First-principles data

Ce2FeO5 (Pnma); r2SCAN+U; Fe–O nearest-neighbor distance 1.87 angstrom; Ce–O nearest-neighbor distance 2.32 angstrom
K2MnTiS4 (Fddd); r2SCAN+rVV10; Ti–S nearest-neighbor distance 2.27 angstrom; Mn–S nearest-neighbor distance 2.35 angstrom; K–S nearest-neighbor distance 3.44 angstrom
Rb₃Ce₃TiTe₈ (R-3m); r2SCAN+rVV10; Ti–Te nearest-neighbor distance 2.86 angstrom; Ce–Te nearest-neighbor distance 3.17 angstrom; Rb–Te nearest-neighbor distance 3.60 angstrom
Ba2Zn3 (Cmcm); r2SCAN meta-GGA; nearest-neighbour spacing d(Zn–Zn) 2.68 angstrom; Ba–Zn nearest-neighbor distance 3.43 angstrom
Na₃InCr₂S₆ (C2/m); r2SCAN meta-GGA; Cr–S nearest-neighbor distance 2.45 angstrom; In–S nearest-neighbor distance 2.61 angstrom; Na–S nearest-neighbor distance 2.76 angstrom
TiSnAs (P4/nmm); r2SCAN meta-GGA; Ti–As nearest-neighbor distance 2.57 angstrom; Ti–Sn nearest-neighbor distance 2.90 angstrom
K₃OsN₃ (Cmcm); r2SCAN meta-GGA; Os–N nearest-neighbor distance 1.76 angstrom; K–N nearest-neighbor distance 2.80 angstrom
Ti₃PdIn₂ (P4/mmm); r2SCAN meta-GGA; Ti–Pd nearest-neighbor distance 2.77 angstrom; nearest-neighbour spacing d(In–In) 2.95 angstrom; nearest-neighbour spacing d(Ti–Ti) 2.95 angstrom
La₂YMg₃Ir₂Pt (Amm2); r2SCAN meta-GGA; Mg–Pt nearest-neighbor distance 2.70 angstrom; Mg–Ir nearest-neighbor distance 2.83 angstrom; Y–Pt nearest-neighbor distance 3.01 angstrom; La–Ir nearest-neighbor distance 3.02 angstrom
Li6MoN4 (P42/nmc); r2SCAN meta-GGA; Mo–N nearest-neighbor distance 1.87 angstrom; Li–N nearest-neighbor distance 2.03 angstrom
Tl₃Pu₂TiTe₆ (C2/m); r2SCAN+rVV10; Ti–Te nearest-neighbor distance 2.87 angstrom; Pu–Te nearest-neighbor distance 3.12 angstrom; Tl–Te nearest-neighbor distance 3.38 angstrom
Sr₃P₄ (Fdd2); r2SCAN+rVV10; nearest-neighbour spacing d(P–P) 2.23 angstrom; Sr–P nearest-neighbor distance 3.02 angstrom
Ba₃Au₉Sn₂ (Immm); r2SCAN meta-GGA; nearest-neighbour spacing d(Au–Au) 2.77 angstrom; Au–Sn nearest-neighbor distance 2.84 angstrom; Ba–Au nearest-neighbor distance 3.37 angstrom
BaSb2Xe5F22 (Fmmm); r2SCAN meta-GGA; Sb–F nearest-neighbor distance 1.89 angstrom; Xe–F nearest-neighbor distance 2.01 angstrom; Ba–F nearest-neighbor distance 2.77 angstrom
C12H8I4N2O2Ru (P-1); r2SCAN+rVV10; H–C nearest-neighbor distance 1.08 angstrom; C–O nearest-neighbor distance 1.14 angstrom; N–C nearest-neighbor distance 1.34 angstrom; Ru–C nearest-neighbor distance 1.87 angstrom; Ru–I nearest-neighbor distance 2.71 angstrom; nearest-neighbour spacing d(I–I) 2.82 angstrom
LaBO₃ (R3m); r2SCAN meta-GGA; B–O nearest-neighbor distance 1.37 angstrom; La–O nearest-neighbor distance 2.43 angstrom
Gd₄C₂Br₃ (Pnma); r2SCAN meta-GGA; Gd–C nearest-neighbor distance 2.44 angstrom; Gd–Br nearest-neighbor distance 2.81 angstrom
Ca₂P₂O₇ (C2/m); r2SCAN meta-GGA; P–O nearest-neighbor distance 1.52 angstrom; Ca–O nearest-neighbor distance 2.32 angstrom
Sc3PdAuIn3 (P-6); r2SCAN meta-GGA; Sc–Pd nearest-neighbor distance 2.78 angstrom; Sc–Au nearest-neighbor distance 2.86 angstrom; Pd–In nearest-neighbor distance 2.92 angstrom
Y₈GeSb₄Se₃ (R-3m); r2SCAN+rVV10; Y–Ge nearest-neighbor distance 2.90 angstrom; Y–Se nearest-neighbor distance 2.97 angstrom; Y–Sb nearest-neighbor distance 3.02 angstrom
Ba₂SrY₂Cu₂PtO₁₀ (C2/m); r2SCAN+U; Cu–O nearest-neighbor distance 1.93 angstrom; Pt–O nearest-neighbor distance 2.01 angstrom; Y–O nearest-neighbor distance 2.24 angstrom; Ba–O nearest-neighbor distance 2.49 angstrom; Sr–O nearest-neighbor distance 2.61 angstrom
Ta₄Co₄Ir₅ (I4/m); r2SCAN meta-GGA; nearest-neighbour spacing d(Co–Co) 2.41 angstrom; Ta–Co nearest-neighbor distance 2.58 angstrom; Ta–Ir nearest-neighbor distance 2.63 angstrom
GeH₂I₂ (C2/m); r2SCAN+rVV10; nearest-neighbour spacing d(H–H) 0.74 angstrom; Ge–I nearest-neighbor distance 3.00 angstrom
Sc₂Cu₂Bi (P4/mbm); r2SCAN meta-GGA; nearest-neighbour spacing d(Cu–Cu) 2.39 angstrom; Cu–Bi nearest-neighbor distance 2.78 angstrom; Sc–Cu nearest-neighbor distance 2.80 angstrom